First-principles data

Crystal  Symmetry  Method  Result
RuTa$_{11}$  Immm  r2SCAN  energy above the convex hull 17 meV atom⁻¹; cohesive energy (E$_{coh}$) 7.92 eV atom⁻¹; N(E$_{F}$) 0.98 per eV per atom; γ$_{bare}$ 27.7 mJ/(mol K²); ρ 16.46 g/cm³; ΔH$_{f}$ (incl. SOC) -0.105 eV atom⁻¹
Br$_{7}$Pu$_{2}$Rb$_{2}$  Cmmm  r2SCAN+U  energy above the convex hull 20 meV atom⁻¹; N(E$_{F}$) 0.80 per eV per atom; γ$_{bare}$ 20.8 mJ/(mol K²); ρ 4.86 g/cm³; Fermi-level DOS including spin-orbit effects 0.88 per eV per atom
Mg2PdGa8  P4/mmm  r2SCAN  energy above the convex hull 78 meV atom⁻¹; cohesive energy (E$_{coh}$) 2.89 eV atom⁻¹; N(E$_{F}$) 0.33 per eV per atom; γ$_{bare}$ 8.7 mJ/(mol K²); ρ 6.11 g/cm³
CaHf$_{2}$Pt$_{2}$  I4/mmm  r2SCAN  energy above the convex hull 50 meV atom⁻¹; cohesive energy (E$_{coh}$) 6.18 eV atom⁻¹; N(E$_{F}$) 0.37 per eV per atom; γ$_{bare}$ 4.40 mJ/(mol K²); ρ 11.56 g/cm³; ΔH$_{f}$ (incl. SOC) -0.949 eV atom⁻¹